| compound | space group | method | result |
|---|---|---|---|
| WIr$_{3}$ | Pmmn, no. 59 | r²SCAN | nearest-neighbour Ir–Ir distance 2.69 Å; distance between the nearest tungsten and iridium atoms 2.71 Å |
| LaAg2PuO2Te2 | P4mm | r²SCAN | distance between the nearest plutonium and oxygen atoms 2.37 Å; distance between the nearest lanthanum and oxygen atoms 2.41 Å; distance between the nearest silver and tellurium atoms 2.90 Å |
| PdBiAs | P2$_{1}$3, no. 198 | r²SCAN | distance between the nearest palladium and arsenic atoms 2.55 Å; distance between the nearest bismuth and arsenic atoms 2.76 Å |
| ZrPdCuZn | F-43m, no. 216 | r²SCAN | distance between the nearest palladium and zinc atoms 2.73 Å; distance between the nearest zirconium and copper atoms 2.73 Å; distance between the nearest zirconium and palladium atoms 2.73 Å |
| Ba$_{2}$As$_{6}$O$_{11}$ | P-1, no. 2 | r²SCAN | distance between the nearest arsenic and oxygen atoms 1.69 Å; distance between the nearest barium and oxygen atoms 2.71 Å |
| AgMgPO$_{4}$ | I-4, no. 82 | r²SCAN | distance between the nearest phosphorus and oxygen atoms 1.54 Å; distance between the nearest magnesium and oxygen atoms 1.94 Å; distance between the nearest silver and oxygen atoms 2.40 Å |
| EuCuSn$_{2}$ | Cmcm, no. 63 | r²SCAN | distance between the nearest copper and tin atoms 2.53 Å; distance between the nearest europium and tin atoms 3.42 Å |
| CaCu2Ga3 | P6/mmm | r²SCAN | distance between the nearest copper and gallium atoms 2.54 Å; distance between the nearest calcium and copper atoms 3.07 Å |